rhombohedral VS₂ in R3m, -3.6% uniaxial strain along [1-100] by r²SCAN+D3(BJ) -> DOS within ~0.2 eV of EF 0.194 states/eV per atom, avg. Fermi velocity vF 1.676 10⁵ m/s, DOS spin polarization near EF -62.96 %, maximum atom-resolved spin moment 0.927 μB, elastic strain energy 12.16 meV/atom, uniaxial stress (tension positive) -6.223 GPa
R-3m RbSmSe2(0001) on R-3m Bi2Te3(0001) by r²SCAN+rVV10 -> ideal work of separation (W_sep) 0.24 J m-2, shortest interatomic distance across the interface 3.80 Å
tetragonal Li₅CuO₂S in P4/mmm by DFT-r2SCAN -> hole effective mass in the ab plane 3.3 m_0, mh* along c 1.2 m_0
ScCu4In in F-43m by r²SCAN+SOC (remark: The undoped crystal's own electrons and holes change the coefficient by 10 μV/K or more up to 10²¹ per cm³ at 300 K, up to 10²¹ at 600 K and up to 10²¹ at 900 K, and the second set's often at heavier doping and lower temperature too. Those values hang on the overlap, and on giving electrons and holes the same relaxation time. r2SCAN can close a real gap. HSE06 gives these bands no gap) -> undoped Seebeck coefficient at 300 K 19 μV K⁻¹, undoped Seebeck coefficient at 600 K 21 μV K⁻¹, undoped Seebeck coefficient at 900 K 20 μV K⁻¹
Y4TiO4Se4 in C2/m by r²SCAN+SOC (remark: The undoped crystal's own electrons and holes change the coefficient by 10 μV/K or more up to 10¹⁸ per cm³ at 600 K and up to 10²⁰ at 900 K, and the second set's often at heavier doping and lower temperature too. Those values, of which some even have their sign reversed, hang on the gap, and on giving electrons and holes the same relaxation time. r2SCAN usually makes a gap too narrow. HSE06 gives these bands a gap of 1.18 eV) -> undoped Seebeck coefficient at 300 K -116 μV K⁻¹, undoped Seebeck coefficient at 600 K -161 μV K⁻¹, undoped Seebeck coefficient at 900 K -146 μV K⁻¹
triclinic CsPt(SO₄)₂ in P1̄, at 300 K by DFT-r2SCAN -> κL 1.3 W m⁻¹ K⁻¹, kL (no isotope scattering) 1.3 W m⁻¹ K⁻¹, lattice thermal conductivity at a grain size of 100 nm 1.2 W m⁻¹ K⁻¹, thermal diffusivity of the lattice 0.75 mm²/s, volumetric heat capacity at constant volume 1.75 MJ/(m³ K)
orthorhombic BaCu₂Si in Pmmn by DFT-HSE06 -> lowest zone-centre optic mode frequency (negative when imaginary) 55.50 cm-1
NiMnO3 in Pnna by r²SCAN+U -> maximum local moment m_max 2.64 μB, magnetization 0.00 T, energetic preference for ferromagnetism over the lowest-lying alternative ordering -49 meV per magnetic atom; vs experimental value: NiMnO3 (R-3): ordered moment 2.2 μB (for Mn, neutron diffraction); NiMnO3 (ilmenite, R-3): saturation magnetisation 0.126 T (298 K)